First-principles data

InGeAsSe in R3m; HSE06+D3; unit cell volume (hexagonal axes, Z = 3) 305.0 Å³
YTi4N6 in Cmcm; DFT-r2SCAN; unit cell volume (Z = 4) 462.0 Å³
W2S3Se in P3m1; DFT (LDA); unit cell volume 106.2 Å³; number of formula units Z 1; volume per atom 17.70 Å³
Pt2Sb3 in R-3; DFT-r2SCAN; unit cell volume (hexagonal axes) 687.6 Å³; number of formula units Z 6
defect chalcopyrite HgIn2Te4 in I-4; RPBE; unit cell volume (14 atoms) 558.3 Å³
GePb3C3Sn in P3m1; optB86b-vdW; unit cell volume (Z = 1) 172.9 Å³
CuInSn2 in P-3m1; PET-OMat-S (machine-learned potential); unit cell volume (4 atoms) 97.83 Å³; volume per atom 24.46 Å³
indium(III) antimonide in C2/m; DFT-r2SCAN; unit cell volume (Z = 4) 224.2 Å³; volume per atom 28.03 Å³
FeIr3 in P2/m; SevenNet-l3i5 (machine-learned potential); unit cell volume 55.39 Å³; number of formula units Z 1; volume per atom 13.85 Å³
Tl5Te3 in I4/mcm; r2SCAN+rVV10; unit cell volume 1021 Å³; number of atoms in the cell 32
Mg2HgZnO4 in Amm2; DFT-PBE; unit cell volume 227.5 Å³; number of formula units Z 2
Ta4Nb2As3 in Amm2; DFT-PBE; unit cell volume 324.7 Å³; number of atoms in the cell 18